- ZrCoPt2 intermetallic (space group P4/mmm): r²SCAN energy above the convex hull 51 meV per atom, energy of cohesion 6.26 eV atom⁻¹, DOS at the Fermi level 0.26 per eV per atom, band value of the electronic specific heat coefficient 2.44 mJ/(mol K²), mass per unit volume 14.62 g/cc, formation enthalpy with spin-orbit coupling -0.800 eV atom⁻¹
- CaMgAl3 (space group I-4m2): r²SCAN energy above the convex hull 23 meV per atom, energy of cohesion 3.12 eV atom⁻¹, DOS at the Fermi level 0.23 per eV per atom, band value of the electronic specific heat coefficient 2.70 mJ/(mol K²), mass per unit volume 2.17 g/cc
- calcium lanthanum iron oxide (CaLaFe2O6) (space group P2_1/m): r²SCAN+U energy above the convex hull 8 meV per atom, DOS at the Fermi level 0.05 per eV per atom, band value of the electronic specific heat coefficient 1.3 mJ/(mol K²), mass per unit volume 5.57 g/cc
- magnesium tantalum boride (MgTa2B6) (space group P6/mmm): r²SCAN energy above the convex hull 55 meV per atom, energy of cohesion 6.69 eV atom⁻¹, DOS at the Fermi level 0.15 per eV per atom, band value of the electronic specific heat coefficient 3.15 mJ/(mol K²), mass per unit volume 9.17 g/cc, formation enthalpy with spin-orbit coupling -0.604 eV atom⁻¹
- TmCo3B2 (space group P6/mmm): r²SCAN energy above the convex hull 8 meV per atom, DOS at the Fermi level 0.34 per eV per atom, band value of the electronic specific heat coefficient 4.80 mJ/(mol K²), mass per unit volume 9.69 g/cc, total mag. moment w/o 4f contribution 0.27 μB per formula unit
- Ta5Mo intermetallic (space group C2/m): r²SCAN energy above the convex hull 16 meV per atom, energy of cohesion 7.64 eV atom⁻¹, DOS at the Fermi level 1.05 per eV per atom, band value of the electronic specific heat coefficient 14.88 mJ/(mol K²), mass per unit volume 15.74 g/cc, formation enthalpy with spin-orbit coupling -0.074 eV atom⁻¹
- Eu2CdZnGe2 (space group P3m1): r²SCAN energy above the convex hull 40 meV per atom, energy of cohesion 3.04 eV atom⁻¹, DOS at the Fermi level 0.20 per eV per atom, band value of the electronic specific heat coefficient 2.82 mJ/(mol K²), mass per unit volume 7.34 g/cc
- MgMnIr2 (space group P4/mmm): r²SCAN energy above the convex hull 42 meV per atom, energy of cohesion 5.19 eV atom⁻¹, DOS at the Fermi level 0.42 per eV per atom, band value of the electronic specific heat coefficient 3.96 mJ/(mol K²), mass per unit volume 13.66 g/cc, formation enthalpy with spin-orbit coupling -0.378 eV atom⁻¹